Simulation summary

Crystal & Space group & Method & Remark & Result \\
\hline
Ba2NiPtO6 & P3m1 & mBEEF & - & unit cell volume (10 atoms) 146.4 Å³; volume per atom 14.64 Å³ \\
C4Se6 & P21/c & SevenNet-0+D3(BJ) (machine-learned potential) & doubtful: it relaxed to a cell whose proportions differ from the given one's by over 8% & unit cell volume (Z = 2) 405.2 Å³ \\
monoclinic CsRbCa$_2$HfNb$_2$O$_{10}$ & P2$_1$/c & DFT-r2SCAN & - & unit cell volume 994.8 Å³; number of atoms in the cell 68 \\
orthorhombic Pt$_2$Pd$_2$Mg & Immm & DFT-PBEsol & doubtful: it relaxed to a cell whose proportions differ from the given one's by over 8% & unit cell volume (Z = 2) 149.4 Å³ \\
tetragonal Cu$_{15}$Zn$_8$InGe$_8$S$_{32}$ & P-4 & r2SCANh & - & unit cell volume (64 atoms) 1216 Å³ \\
BaPtAuBiSb & P21/m & SevenNet-l3i5 (machine-learned potential) & - & unit cell volume (Z = 2) 272.8 Å³; volume per atom 27.28 Å³ \\
hexagonal ScRu$_3$B$_2$ & P6/mmm & DFT-r2SCAN & - & unit cell volume (Z = 1) 75.28 Å³ \\
orthorhombic Cs$_3$SbS$_4$ & Pnma & r2SCAN+rVV10 & - & unit cell volume (Z = 4) 1144 Å³ \\
rhombohedral CaAuBi & R3m & DFT-r2SCAN & - & unit cell volume (hexagonal axes) 721.2 Å³; number of formula units Z 9 \\
rhombohedral Ra$_4$AsP$_3$H$_4$ & R3m & DFT-r2SCAN & - & unit cell volume (hexagonal axes) 995.4 Å³; number of atoms in the cell 36; volume per atom 27.65 Å³ \\
Ca2ZrSnPN3 & Pm & MACE-MPA-0 (machine-learned potential) & - & unit cell volume (Z = 1) 125.5 Å³ \\
AgSn5Sb4 & I4/mmm & DFT-r2SCAN & - & unit cell volume 559.2 Å³; number of formula units Z 2; volume per atom 27.96 Å³ \\